Simulation summary

YSc2Zr (Amm2)
functional: DFT-r2SCAN
interband contribution to ε2 at 3 eV: 11
interband contribution to ε2 at 5 eV: 4.8

Zr4Ni2In5 (P2/m)
functional: DFT-r2SCAN
interband contribution to ε2 at 0.5 eV: 54
interband contribution to ε2 at 0.75 eV: 38
interband contribution to ε2 at 1 eV: 33
interband contribution to ε2 at 1.25 eV: 29
interband contribution to ε2 at 1.5 eV: 30
interband contribution to ε2 at 2 eV: 22

Y4SnPS2 (P2/m)
functional: DFT-r2SCAN
interband contribution to ε2 at 3 eV: 8.5
interband contribution to ε2 at 5 eV: 6.7

NiIr2Te4 (Fd-3m)
functional: DFT-r2SCAN
interband contribution to ε2 at 3 eV: 14
interband contribution to ε2 at 5 eV: 9.5

Ca2EuAsCl3 (P4/mmm)
functional: r2SCAN+rVV10
interband contribution to ε2 at 3 eV: 2.6
interband contribution to ε2 at 5 eV: 3.2

BaMgSn (P4/nmm)
functional: DFT-r2SCAN
interband contribution to ε2 at 0.5 eV: 7.3
interband contribution to ε2 at 0.75 eV: 4.4
interband contribution to ε2 at 1 eV: 4.7
interband contribution to ε2 at 1.25 eV: 5.3
interband contribution to ε2 at 1.5 eV: 8.0
interband contribution to ε2 at 2 eV: 25

Y5AuZn4 (P4/mmm)
functional: DFT-r2SCAN
interband contribution to ε2 at 3 eV: 12
interband contribution to ε2 at 5 eV: 4.9

MgPtBi (F-43m)
functional: DFT-r2SCAN
interband contribution to ε2 at 3 eV: 15
interband contribution to ε2 at 5 eV: 7.2